First-principles data

When CaLa2Te3 (P-3m1) is calculated with DFT-PBEsol, the electrical resistivity at 300 K is 40.5 μΩ cm.

We ran DFT-PBEsol on WMoRu5Ir (#38) and found that its electrical resistivity at 300 K is 18.8 μΩ cm.

We ran DFT-r2SCAN on InAuSn (F-43m) (on the lattice of InNiSn) and found that its electrical resistivity at 300 K is 9.2 μΩ cm.

We ran DFT-r2SCAN on La3Pt2CuIn3 (#189) and found that its electrical resistivity at 300 K is 42.0 μΩ cm.

When Ba2CuO4 (#139) is calculated with DFT-PBEsol, the electrical resistivity at 300 K is 76.6 μΩ cm.

We ran DFT-PBEsol on Ni2CuAl (P4/mmm) and found that its electrical resistivity at 300 K is 8.7 μΩ cm.

When L11 PtPd (R-3m) is calculated with DFT-r2SCAN, the electrical resistivity at 300 K is 9.7 μΩ cm.

We ran DFT-r2SCAN on YHfPd4Al2 (#187) and found that its electrical resistivity at 300 K is 21.0 μΩ cm.

When Ta3Sn (#223) is calculated with PBEsol + SOC, the electrical resistivity at 300 K is 180.0 μΩ cm.

When Hf4GaSi (#97) is calculated with DFT-PBEsol, the electrical resistivity at 300 K is 28.9 μΩ cm.

We ran DFT-r2SCAN on Ti2MnRh (#123) and found that its electrical resistivity at 300 K is 11.0 μΩ cm.

We ran DFT-PBEsol on LaRh2Pt3 (Cmmm) and found that its electrical resistivity at 300 K is 20.3 μΩ cm.

When LaAu2Si2 (I4/mmm) is calculated with DFT-r2SCAN, the electrical resistivity at 300 K is 18.0 μΩ cm.

We ran DFT-r2SCAN on Hf6CoBi2 (#189) and found that its electrical resistivity at 300 K is 80.0 μΩ cm.

When ordered Hf0.5Zr0.5C (#166) is calculated with DFT-r2SCAN, the electrical resistivity at 300 K is 15.0 μΩ cm.

We ran DFT-r2SCAN on Ti3NbAl4 (#12) and found that its electrical resistivity at 300 K is 21.6 μΩ cm.

We ran DFT-r2SCAN on Nb2MoTc2 (#99) and found that its electrical resistivity at 300 K is 7.1 μΩ cm.

When Ti2Ge (#129) is calculated with DFT-r2SCAN, the electrical resistivity at 300 K is 41.3 μΩ cm.